With DFT (r2SCAN), we obtain for Ga3As2Sb [I-4m2] a unit-cell volume of 296.5 Å³ and a number of formula units Z of 2.

With DFT (r2SCAN), we obtain for TiV5W3Ag [Cmme] a unit-cell volume of 590.4 Å³ and a number of formula units Z of 4.

With MACE-MPA-0+D3(BJ) (machine-learned potential), we obtain for ScAl5N6 [R32] a unit-cell volume (hexagonal axes) of 367.9 Å³, a number of formula units Z of 3 and a volume per atom of 10.22 Å³.

Calculations on MnCd3Te4 [P-43m] with hybrid DFT (HSE06) (remark: not the ground state) yield a unit-cell volume of 277.0 Å³, a number of atoms in the cell of 8 and a volume per atom of 34.63 Å³.

Calculations on Cd3In [Pm-3m] with DFT (PBEsol) yield a unit-cell volume of 87.90 Å³ and a number of atoms in the cell of 4.

With MACE-MPA-0 (machine-learned potential), we obtain for Zr4In2BO [P-3m1] a unit-cell volume (Z = 1) of 147.4 Å³.

With r²SCAN+rVV10, we obtain for Zr2TiTaS8 [P-3m1] a unit-cell volume (12 atoms) of 252.6 Å³.

With DFT (r2SCAN), we obtain for NiRh2S4 [Fd-3m] a unit-cell volume (56 atoms) of 910.0 Å³.